Calculated properties

At the r²SCAN level, CaAg2TiS4 (space group I-42m) shows a largest clamped film e31f of 0.90 C/m² and a largest harvesting figure of 7.8 GPa.